Simulation summary

| formula | symmetry | case | theory | remark | result |
|---|---|---|---|---|---|
| orthorhombic Ag2GeMnTe4 | Pmn21, no. 31 | - | r²SCAN+rVV10 | - | bulk elastic modulus 44 GPa |
| hexagonal Co3Ge2Mn3Si (10-10) surface | P-62m, no. 189 | - | r2SCAN | - | specific surface energy 1.6 J m⁻² |
| Ru4Si3(010) grown on NiGe(001) | - | - | r²SCAN+rVV10 | - | W_sep 2.99 J m⁻²; minimum distance across the interface d_min 2.30 angstrom; Φ(Ru4Si3) − Φ(NiGe) 0.32 eV |
| CaAgSeF | P4/nmm | electrons | r²SCAN + SOC | - | thermopower S with 1e+18 carriers/cm³ at 600 K -436 μV/K; thermopower S with 1e+19 carriers/cm³ at 600 K -244 μV/K; thermopower S with 1e+20 carriers/cm³ at 600 K -90 μV/K |
| rhombohedral ErTe2Tl | R-3m, no. 166 | - | r²SCAN+rVV10 | - | upper limit of the phonon spectrum 161 cm⁻¹; zone-center wavenumber νLO of the highest longitudinal mode 161 cm⁻¹; phonon band centre 82 cm⁻¹; Debye characteristic temperature from the first moment of the phonon spectrum 158 K; width of the largest phonon bandgap 0 cm⁻¹; ZPE 15.3 meV atom⁻¹ |
| hexagonal SnSrZn | P63/mmc, no. 194 | - | r²SCAN + SOC | The undoped crystal's own electrons and holes change the coefficient by 10 μV/K or more up to 10²⁰ per cm³ at 300 K, up to 10²⁰ at 600 K and up to 10²⁰ at 900 K, and the second set's often at heavier doping and lower temperature too. Those values, of which some even have their sign reversed, hang on the overlap, and on giving electrons and holes the same relaxation time. r2SCAN can close a real gap. HSE06 gives these bands no gap | a-axis electrical conductivity per relaxation time σ/τ of the undoped material at room temperature 35 ×10¹⁸ per Ω m s; a-axis electrical conductivity per relaxation time σ/τ of the undoped material at 600 K 43 ×10¹⁸ per Ω m s; a-axis electrical conductivity per relaxation time σ/τ of the undoped material at 900 K 52 ×10¹⁸ per Ω m s; relaxation-time-normalized electrical conductivity of the undoped crystal parallel to the c axis at room temperature 14 ×10¹⁸ per Ω m s; relaxation-time-normalized electrical conductivity of the undoped crystal parallel to the c axis at 600 K 15 ×10¹⁸ per Ω m s; relaxation-time-normalized electrical conductivity of the undoped crystal parallel to the c axis at 900 K 17 ×10¹⁸ per Ω m s |
| monoclinic C3Cr2Hf2 | C2/m, no. 12 | - | r2SCAN | - | elastic constant C46 -21.5 GPa |
| monoclinic GdNaO8S2 | P21/m, no. 11 | - | r2SCAN | - | formation energy from the elements -2.2 eV atom⁻¹ |
| h-boron nitride | P63/mmc, no. 194 | B–vacancy defect pair (B_N–V_N) | HSE06 | B_N(+1) may not be converged | complex binding energy (Fermi energy at the valence band edge, energy released on pairing) 0.23 eV |
| BaNb(BO3)2 | R-3 | - | r2SCAN | - | bulk elastic modulus 98 GPa |
| hexagonal Ba3CrN3 | P63/m, no. 176 | holes | HSE06 + SOC | - | thermopower S with 1e+18 carriers/cm³ at 900 K -21 μV/K; thermopower S with 1e+19 carriers/cm³ at 900 K -21 μV/K; thermopower S with 1e+20 carriers/cm³ at 900 K -21 μV/K; thermopower S with 1e+21 carriers/cm³ at 900 K -26 μV/K |
| HgI2 on GaS | - | - | r²SCAN+rVV10 | - | Eb 9.38 meV Å⁻²; vertical distance between the layers 3.582 angstrom |